Calculated properties

Ag₂HgSiS₄ (Pmn2₁)
functional: r2SCAN + SOC
r2SCAN gap with the coupling: 0.93 eV

La₃MnSi₂ (Pnma)
functional: r²SCAN
states at the Fermi level per eV per atom of its element (La 5d): 0.59
states at the Fermi level per eV per atom of its element (La 4f): 0.054
states at the Fermi level per eV per atom of its element (Mn 3d): 0.55
states at the Fermi level per eV per atom of its element (Si 3p): 0.095

Fe₁₃Si₃ (Amm2)
functional: r²SCAN
elastic constant (C44): 40.9 GPa
elastic constant (C55): 104 GPa
elastic constant (C66): 109 GPa

Ag₃MoCl₇ (Cm)
functional: r2SCAN+U+rVV10
energy above hull: 84 meV/atom
density: 4.00 g/cm³

Sr₂Mn₂OSe₂F₂ (I4/mmm)
functional: r2SCAN+rVV10
volume: 18 Å³/atom

Li₂AgVCl₆ (R3)
functional: r2SCAN+U
mean spins with what they induce (V): 2 μB

Pd₆AuGa₂ (Fmmm)
functional: r²SCAN
states at Fermi level with spin-orbit coupling: 0.35 per eV per atom

Ba₂CaSnTe₄ (P2/m), free carriers (electrons)
functional: r2SCAN + SOC
highest power factor over relaxation time (300 K): 11 ×10¹⁰ W/(m K² s)
highest power factor over relaxation time (600 K): 31 ×10¹⁰ W/(m K² s)
highest power factor over relaxation time (900 K): 58 ×10¹⁰ W/(m K² s)

Ba₂VN₃ (Cmce), Er_Ba center, 8f position, fractional coordinates 0, 0.14, 0.58, synthesis conditions most favouring the defect
functional: r2SCAN with HSE06 band edges
remark: further charges may be stable
formation energy with Fermi level in mid gap: 0.39 eV

K₂ThCl₆ (P2₁/c)
functional: r2SCAN+rVV10
electrons per atom (filled shells, K 3p): 6.0
band centre from the valence band top (filled shells, K 3p): -10.94 eV
electrons per atom (filled shells, Th 6d): 2.1
electrons per atom (filled shells, Th 5f): 0.6
band centre from the valence band top (filled shells, Th 5f): -0.57 eV
electrons per atom (filled shells, Cl 3p): 5.5

Sr₃Mg₇Sn₄ (C2/m)
functional: r²SCAN
elastic constant (C46): -4.4 GPa

crystalline TaZrC₂ gate electrode on a-Al₂O₃, with 4.5 interfacial O atoms per nm²
functional: r2SCAN with HSE06 band edges
remark: a learned potential made the glass; doubtful
hole barrier: 4.358 eV

Ag2HgGeTe2Se2 (C2), Te vacancy
functional: r2SCAN+rVV10 with HSE06 band edges
remark: further charges may be stable
zero phonon line (hole capture at charge +1): 0.43 eV
relaxation energy (hole capture at charge +1): 0.32 eV
mean phonon energy (hole capture at charge +1): 10 meV
lower bound on the Huang Rhys factor (hole capture at charge +1): 33.2
classical barrier to nonradiative capture (hole capture at charge +1): 0.01 eV

MgMnPt₂ (Pmmm)
functional: r²SCAN
lattice constant a: 3.516 Å
lattice constant b: 4.153 Å
lattice constant c: 4.154 Å
density: 12.85 g/cm³
mean distance to the nearest neighbour: 2.721 Å
shortest distance from Pt to its first shell of neighbours: 2.721 Å

Sc₃Co₂Si₄ (C2/m)
functional: r²SCAN
mean Bader basin volume (Sc): 10.8 Å³
mean Bader basin volume (Co): 14.7 Å³
mean Bader basin volume (Si): 18.9 Å³

Mn₃OF₅ (P1̄)
functional: r2SCAN+U
magnetic moment: 1.6 μB/atom

CaCr₇O₁₂ (Im3̄)
functional: PBEsol
volume: 10 Å³/atom

C12H20N2O2 (P-1)
functional: r2SCAN+rVV10
electron mass (at 8° from a): 4.9 m_e
electron mass (at 11° from the normal to the ac plane): 30 m_e

monolayer GaS stacked on monolayer WSeTe
functional: r2SCAN+rVV10 with HSE06 band edges
remark: this method failed a lab check: barrier for holes
hole barrier from the lower sheet into the upper: 2.15 eV

LaY2Bi3 (P-3m1)
functional: r2SCAN+rVV10
resistivity times mean free path along worst axis: 93.5 ×10⁻¹⁶ Ω m²

Na(100) [Im3̄m] on a TbAs(100) [Fm3̄m] substrate
functional: r2SCAN+rVV10
work of separation: 0.716 J/m²
shortest distance across: 2.83 Å
contact potential: -1.35 eV

LaMg₂Cu₉ (P6₃/mmc)
functional: r²SCAN
remark: metallic, and in good metals electrons carry most of the heat
electronic thermal conductivity by Wiedemann Franz at 300 K: 31 W/(m K)
bulk over shear modulus: 2.39
longitudinal sound speed: 4.81 km/s
transverse sound speed: 2.49 km/s
mean sound speed: 2.79 km/s
Debye temperature: 339 K
minimum lattice thermal conductivity: 0.91 W/(m K)

WReCN (P6₃/mmc)
functional: r²SCAN
magnetic moment: 0.0 μB/atom

K₅CrCl₈ (Cmmm)
functional: r2SCAN+U+rVV10
nearest neighbours (Cr–Cl): 2.37 Å
nearest neighbours (K–Cl): 3.04 Å

K₄VCl₆ (P4/mnc)
functional: r2SCAN+U+rVV10
calculated band gap: 3.4 eV

In3NpCl7 (Cm)
functional: r2SCAN+U
electrons per atom (filled shells, Cl 3p): 5.3
band centre from the valence band top (filled shells, Cl 3p): -2.83 eV

a-(ZrO₂)₀.₈₁(TiO₂)₀.₁₉
functional: r2SCAN+rVV10
remark: a learned potential made the glass; this method failed its lab check; its conductivities tend to be low
Allen-Feldman thermal conductivity at 300 K: 1.07 W/(m K)
thermal diffusivity at 300 K: 0.418 mm²/s

Hf2ON2 (P1)
functional: HSE06, of the electrons alone, at long wavelengths
birefringence: 0.042
refractive index: 2.449

SrAg₂CrF₈ (P2/m)
functional: r2SCAN+U
plasma frequency: 0.38 eV
rms Fermi velocity: 1.05 ×10⁵ m/s
resistivity times mean free path: 393 ×10⁻¹⁶ Ω m²
lowest plasma frequency: 0.14 eV
highest plasma frequency: 0.58 eV
resistivity times mean free path along best axis: 183 ×10⁻¹⁶ Ω m²

NaYTe₄O₁₀ (P4₂/nbc)
functional: PBEsol
calculated band gap: 3.1 eV

Ti₅NbCo₄ (P4/mmm)
functional: r²SCAN
interband ε2 (0.5 eV): 70
interband ε2 (0.75 eV): 46
interband ε2 (1 eV): 29
interband ε2 (1.25 eV): 24
interband ε2 (1.5 eV): 22
interband ε2 (2 eV): 21

Rb2U2O7 (P21/c)
functional: r2SCAN + SOC
undoped conductivity over relaxation time (900 K): 0.00042 ×10¹⁸ per Ω m s